Ca3BN3 (space group P4/mmm), hole transport; HSE06 + SOC; Seebeck coefficient (1e+18 cm⁻³ doping, 900 K) 694 uV/K; Seebeck coefficient (1e+19 cm⁻³ doping, 900 K) 498 uV/K; Seebeck coefficient (1e+20 cm⁻³ doping, 900 K) 300 uV/K; Seebeck coefficient (1e+21 cm⁻³ doping, 900 K) 108 uV/K
LiNbFeGa (space group F-43m), double counting: fixed, bands: r2scan, kelvin: 600; r2SCAN+DMFT at 600 K with a fixed double counting; relative DMFT spectral weight of the magnetic ions at the poorer gap edge (taken as 0 for no gap or a gap set by a wide band) 0.00 %
3C-SiC(110)–HfSi2 interface; r2SCAN; interface energy per unit area 2.18 J/m2
Hf2Ti2VSe10, As dopant on a Se site (next to 1 Hf and 2 Ti) in a sheet, 5% As doping; rMS-RPBEl (remark: doubtful); vacuum work function 5.25 eV
Hf2NiB2 (space group Cmmm); r2SCAN; Fermi-level DOS including spin-orbit effects 0.42 per eV per atom; atomization energy per atom with SOC 6.55 eV/atom
CuPtWO6 (space group Pc), 300 K; r2SCAN; lattice thermal conductivity κL in the a direction 8.0 W/(m·K); κL along b 7.0 W/(m·K); LTC along the c-axis 9.8 W/(m·K)
interface of AlP0.5As0.5 with AlP0.8125As0.1875, strained to AlP0.8125As0.1875 (001); HSE06 + SOC; conduction-band offset (AlP0.8125As0.1875 minus AlP0.5As0.5) -0.045 eV; valence-band offset (AlP0.5As0.5 minus AlP0.8125As0.1875) 0.226 eV; calculated energy gap of AlP0.5As0.5 1.964 eV; calculated energy gap of AlP0.8125As0.1875 2.146 eV
Fe2Pt3Ni (space group C2/m); PBEsol (remark: without LO-TO splitting); highest phonon wavenumber at q = 0 (without LO–TO splitting) 243 cm-1
TiNbVMo (space group F-43m); r2SCAN; 4d orbital population per Mo atom (occupied states) 5.4; occupied Mo 4d band center relative to the Fermi level -1.79 eV
Ce2HfTaN5 (space group Cmc21); r2SCAN; shortest Ta–N bond length 1.93 Å; shortest Hf–N bond length 2.13 Å; shortest Ce–N bond length 2.31 Å
ZrAlGe (space group Cmcm); r2SCAN; imaginary dielectric function ε2 (interband only) at 0.5 eV 35; imaginary dielectric function ε2 (interband only) at 0.75 eV 20; imaginary dielectric function ε2 (interband only) at 1 eV 18; imaginary dielectric function ε2 (interband only) at 1.25 eV 20; imaginary dielectric function ε2 (interband only) at 1.5 eV 21; imaginary dielectric function ε2 (interband only) at 2 eV 22
Fe2Ir3 (space group I4/mmm), double counting: fixed, kelvin: 600; r2SCAN+DMFT at 600 K with a fixed double counting; relative DMFT spectral weight of the magnetic ions at the poorer gap edge (taken as 0 for no gap or a gap set by a wide band) 0.00 %
YRuGa4 (space group P21/m); r2SCAN; mean net atomic charge of Y from Bader analysis 1.62 e; mean net atomic charge of Ru from Bader analysis -0.97 e; mean net atomic charge of Ga from Bader analysis -0.16 e
Mg2CdZn2Te5 (space group I-4m2); r2SCAN+rVV10; Pugh ratio (K/G) 2.64; longitudinal acoustic velocity 3.67 km s⁻¹; transverse speed of sound 1.84 km s⁻¹; average acoustic velocity 2.07 km s⁻¹; Debye temperature (ΘD) 195 K; minimum lattice thermal conductivity 0.41 W/(m·K)
MgRuB (space group Cmcm); r2SCAN; D(EF) 0.31 per eV per atom
RbBaScSi3O9 (space group P21/c), interstitial H; HSE06; transition level (+/−) above Ev 4.32 eV; transition level (+/−) below Ec 2.18 eV
Mo3PdN (space group Pm-3m); r2SCAN; colour parameter L* 82; CIELAB a* -2; CIELAB b* (+ yellow, − blue) -4; chroma in the CIE L*a*b* colour space 4
Cu3CoF8 (space group P1); r2SCAN+U; elastic constant C45 -1.1 GPa; elastic constant C46 2.4 GPa; elastic constant C56 2.1 GPa
Nb5CrMn4 (space group P4/mmm), (101) surface plane, 11.9-Å-thick slab; PBEsol; net magnetic moment μ 0.34 μB per atom
ZrSe2 on ZrS2; HSE06 with r2SCAN's spin-orbit shift; calculated energy gap of ZrS2 1.981 eV; calculated energy gap of ZrSe2 1.075 eV
lanthanum oxide bromide (space group P4/nmm), 600 K; r2SCAN; median heat-carrier speed in the least thermally conductive direction 1.1 km s⁻¹; median phonon lifetime (heat-carrying modes, minimum-κ direction) 3.9 ps
Ti5VC4 (space group C2/m); r2SCAN; plasma energy 2.62 eV; RMS Fermi velocity 2.10 ×10⁵ m/s; λ × ρ0 18.0 ×10⁻¹⁶ Ω m²; min. plasma freq. 2.23 eV; maximum plasma energy ħω_p 2.98 eV; product of bulk resistivity and mean free path (ρ0λ) along the optimal axis 14.0 ×10⁻¹⁶ Ω m²
TiZr2MoN4 (space group P3m1); PET-OMat-S (machine-learned potential); heat of formation -1.15 eV/atom
Ca3MgMnO6 (space group R-3c); r2SCAN+U; band gap pressure coefficient 27.0 meV/GPa; calculated slope of Eg versus the natural logarithm of volume -3.58 eV; slope of ln(magnetic moment) vs. ln(volume) 0.28; inverse volume compressibility 133 GPa
Li4Ba2SrCaP4 (space group C2/m), under uniaxial strain of +1.5% in the [100] direction; N12-SX; calculated smallest direct gap 1.638 eV
LaThB4C2 (space group R-3m); PBEsol; net magnetic moment μ 0.00 μB per atom
amorphous Fe0.46Co0.13Ti0.1B0.31; r2SCAN (remark: a learned potential made the glass); harmonic vibrational heat capacity per unit mass at 100 K 0.230 kJ/(kg K); harmonic vibrational heat capacity per unit mass at 150 K 0.338 kJ/(kg K); harmonic vibrational heat capacity per unit mass at 200 K 0.410 kJ/(kg K); harmonic vibrational heat capacity per unit mass at 250 K 0.458 kJ/(kg K); harmonic vibrational heat capacity per unit mass at 300 K 0.491 kJ/(kg K); harmonic vibrational heat capacity per unit mass at 400 K 0.532 kJ/(kg K)
SrNiZnGe2 (space group I-4m2); r2SCAN; mean atoms-in-molecules (AIM) basin volume for Sr 17.9 Å³; mean atoms-in-molecules (AIM) basin volume for Ni 16.0 Å³; mean atoms-in-molecules (AIM) basin volume for Zn 15.0 Å³; mean atoms-in-molecules (AIM) basin volume for Ge 22.0 Å³
GaAl3As2P2 (space group Pm); PBEsol; Voigt–Reuss–Hill shear modulus 43.84 GPa; E_VRH 110.9 GPa; Voigt-Reuss-Hill Poisson ratio ν_VRH 0.265; empirically predicted hardness HV 6.619 GPa; vL (polycrystal) 6.270 km s⁻¹; polycrystalline shear wave velocity 3.545 km s⁻¹
KZr2(AsO4)3 (space group R-3c); r2SCAN; dimensionless Fröhlich coupling strength for electrons 7.80; Fröhlich electron-phonon coupling parameter for holes 5.58; average LO phonon energy 65 meV
ThGeSe (space group I4/mmm); r2SCAN; bulk resistivity times mean free path along the axis where the product is largest 273 ×10⁻¹⁶ Ω m²
Fe5B2Si (space group I4/mcm), Mg dopant on a Si site, 1 out of 4; HSE06 (remark: doubtful: it includes the strain energy of another functional's geometry); ΔE_sub 2.56 eV